monoclinic Ba₄CaCu₂Fe₄F₂₈ (#5) by r2SCAN+U => computed electronic band gap Eg in the nonpolar reference state 0.87 eV